Computed values

| formula | symmetry | case | theory | remark | result |
|---|---|---|---|---|---|
| CsZnPS4 | P21/m | - | r2SCAN+rVV10 | - | electron density of states mass 2.7 m_e; effective density of conduction states at 300 K 1.1e+20 per cm³; distance to the next conduction band 0.18 eV; hole mass 1.5 m_e; hole density of states mass 1.7 m_e; effective density of valence states at 300 K 5.4e+19 per cm³ |
| Sr5CaMg | P4/mmm | - | r²SCAN | - | net magnetic moment 0.00 μB/atom |
| La4O4TeS | Cmmm | - | SevenNet-0 (machine-learned potential) | - | lowest optical phonon at the zone centre (negative if imaginary) -34.22 cm⁻¹ |
| Mg5SSe4 | Immm | Sb replacing S, 1-in-7 replacement | PBEsol+SOC | doubtful: the moment doesn't fit the electron count, so bands are partly filled on this k-mesh | net spin moment of the cell 0.882 μB; largest spin moment on one atom 0.187 μB; largest orbital moment on one atom, in size 0.011 μB |
| RbCuTiO3 | Cmcm | - | r2SCAN+rVV10 | - | formation energy -2.28 eV/atom |
| MoPt14Cu | P4/mmm | - | r²SCAN | - | mean interband ε2 from 800 to 2500 nm 94 |
| NbAs (niobium arsenide) | I41md | indium dissolved at low concentration | r²SCAN | it replaces As; with a chemical potential of -1.25 eV for the replaced atom | heat of solution from its element 2.07 eV |
| wurtzite CdS | P63mc | Dy on Cd's site | HSE | further charges may be stable; 4f levels left out | transition level above valence band (+1/0) 2.20 eV; transition level below conduction band (+1/0) 0.03 eV |
| Nb6MoRu | Pm-3 | Ta replacing Nb, 1-in-24 replacement | GGA-PBEsol | - | density of states within about 0.4 eV of the Fermi level 0.977 states/eV per atom |
| Ni2Bi3Te | C2/m | - | r²SCAN | - | mean Bader basin volume (Ni) 13.5 Å³; mean Bader basin volume (Bi) 29.4 Å³; mean Bader basin volume (Te) 29.4 Å³ |
| Ag5BrI4 | I4/mmm | (110)-plane biaxial strain: -2% | HLE17 | - | computed smallest direct gap 3.097 eV |
| NbPd2 | Immm | - | r²SCAN | - | lattice constant a 2.829 Å; lattice constant b 3.925 Å; lattice constant c 8.417 Å |
| LaIr4Sn6 | I-42m | - | r²SCAN | - | nearest neighbours (Ir–Sn) 2.60 Å; nearest neighbours (La–Ir) 3.24 Å |
| K2Pb(OH)6 (potassium hexahydroxoplumbate(IV)) | R-3 | - | r²SCAN | - | electronic permittivity 2.91; ionic permittivity 4.36; refractive index 1.70; birefringence 0.046; reflectance below the gap 0.068; electronic polarisability 15.2 Å³ per formula unit |
| TaW | Cmme | - | r²SCAN | - | plasma frequency 7.12 eV; rms Fermi velocity 6.94 ×10⁵ m/s; resistivity times mean free path 7.32 ×10⁻¹⁶ Ω m²; lowest plasma frequency 6.65 eV; highest plasma frequency 7.73 eV; resistivity times mean free path along best axis 6.16 ×10⁻¹⁶ Ω m² |
| Sr2Mn(OH)6 | P21/c | - | HSE | - | computed least direct gap 3.86 eV |
| TaRhGe | Pnma | - | HSE06 + SOC | - | undoped conductivity over relaxation time (c, 300 K) 30 ×10¹⁸ per Ω m s; undoped conductivity over relaxation time (c, 600 K) 31 ×10¹⁸ per Ω m s; undoped conductivity over relaxation time (c, 900 K) 34 ×10¹⁸ per Ω m s |
| Sc4Pt2Al | R-3m | - | r²SCAN | - | colour CIELAB (L*) 71; colour CIELAB (a*) 6; colour CIELAB (b*) 6; colour CIELAB (C*) 8 |
| TiBr2 | P-3m1 | - | r2SCAN+U+rVV10 | - | net magnetic moment 0.00 μB/atom |
| AgBiW2O8 (silver bismuth tungstate) | C2/m | - | GW (G₀W₀@r2SCAN) | - | computed band gap 4.24 eV |
| CsNpOsO6 | Imma | - | r²SCAN | - | sizes of spin moments (with spin-orbit coupling, Np) 0.96 μB; sizes of spin moments (with spin-orbit coupling, Os) 0.91 μB; net spin moment (with spin-orbit coupling) 0.07 μB per formula unit |
| Ta9NbSeS3 | P4mm | - | r2SCAN+rVV10 | - | bulk modulus 108 GPa |
| La20Mn8AgC12Sb7 | Fm-3m | double counting: fixed, bands: pbesol, kelvin: 600 | PBEsol+DMFT at 600 K with a fixed double counting, paramagnetic | - | paramagnet's gap by DMFT 0.0 eV; mass enhancement by DMFT 1.38; electronic heat capacity coefficient γ by DMFT, per formula unit 131.6 mJ/(mol K²); paramagnet's largest lasting local moment along one axis by DMFT 0.51 μB; largest instantaneous local moment along one axis by DMFT 1.95 μB |
| Cu2ZnO3 | Pmmn | - | r²SCAN | - | formation energy -0.99 eV/atom |
| CrSnVO6 | P42nm | - | r2SCAN+U | - | mean electron effective mass 2.90 m_e |
| Sr2ZrSe4 | Pnma | - | r²SCAN | - | volume 28.4 Å³/atom |
| SrPuO2(SeO3)2 | P-1 | - | r²SCAN | - | computed least direct gap 1.40 eV; computed band gap with spin-orbit coupling 1.37 eV |
| BaLa2O4 | Cmcm | temp. 300 K | r²SCAN | - | lattice thermal conductivity within one 100 nm grain (a) 4.1 W/(m K); lattice thermal conductivity within one 100 nm grain (b) 2.2 W/(m K); lattice thermal conductivity within one 100 nm grain (c) 1.8 W/(m K) |
| Ba3SeF3 | R-3 | at 300 K | r2SCAN+rVV10 | - | lattice thermal conductivity 3.1 W/(m K); isotopically pure lattice thermal conductivity 3.1 W/(m K); lattice thermal conductivity in 100 nm grains 1.8 W/(m K); lattice thermal diffusivity 2.1 mm²/s; isochoric heat capacity 1.44 MJ/(m³ K); heat capacity weighted anharmonic linewidth percent of frequency 3.4 |
| RbMn(PO4)2 | P-1 | - | r2SCAN+U | - | site moments (Mn) 2.60 μB |
| Cu2ScTe3 | P21/m | - | r2SCAN+rVV10 | - | states at the Fermi level 0.34 per eV per atom |
| hexagonal La2O3 | P-3m1 | electrons | HSE06 + SOC | - | highest power factor over relaxation time (300 K) 21 ×10¹⁰ W/(m K² s); highest power factor over relaxation time (600 K) 46 ×10¹⁰ W/(m K² s); highest power factor over relaxation time (900 K) 65 ×10¹⁰ W/(m K² s) |